Calculated properties

Zn₂KBS₃Cl₂ (R32, #155) by DFT (r2SCAN) => cell volume (hexagonal axes) 645.8 Å³, number of atoms in the cell 27
HfSi₃C₄ (P3m1, #156) by PET-OMat-S (machine-learned potential) => unit cell volume 95.03 Å³, number of formula units Z 1
Mg2TiO3 (Immm) by r2SCAN+U => unit cell volume 118.9 Å³, number of atoms in the cell 12
K2TaNbS6 (Pmm2) by DFT (PBE) => unit cell volume 255.5 Å³, number of formula units Z 1
Hf₂AlLiO₆ (Pmm2, #25) by DFT (PBEsol) => cell volume 125.2 Å³, number of formula units Z 1, volume per atom 12.52 Å³
SnCdPb₂Se₄ (R3m, #160) by DFT (r2SCAN) => cell volume V (hexagonal axes) 653.6 Å³, number of atoms in the cell 24
ZrGdO₄ (P1, #1) by DFT (r2SCAN) => cell volume 313.2 Å³, number of atoms in the cell 24
Ag₂KFrTe₂ (P3̄m1, #164) by DFT (r2SCAN) => unit cell volume 212.1 Å³, number of atoms in the cell 6
Be₂MgSe₃ (Cmc2₁, #36) by HSEsol => cell volume V 465.1 Å³, number of formula units Z 4, volume per atom 19.38 Å³
CuDySb₂ (P4/nmm, #129) by SevenNet-l3i5 (machine-learned potential) => unit-cell volume 183.0 Å³, number of formula units Z 2
Sn₂TlRbPo₆ (P1, #1) by DFT (r2SCAN) => cell volume V (Z = 1) 433.0 Å³
InCo₂U (Fm3̄m, #225) by MACE-MPA-0 (machine-learned potential) => unit cell volume (16 atoms) 271.4 Å³
Sc2Te3 (Fddd) by DFT (r2SCAN) => conventional cell volume 2435 Å³, number of formula units Z 16, volume per atom 30.44 Å³
TaW3N4 (Cmm2) by DFT (PBEsol) => unit cell volume 163.0 Å³, number of atoms in the cell 16
MgLiCsH₄ (P4/nmm, #129) by DFT (r2SCAN) => unit cell volume 209.0 Å³, number of atoms in the cell 14
ZrNi₂Na₂S₄ (P1̄, #2) by DFT (r2SCAN) => cell volume V (9 atoms) 162.3 Å³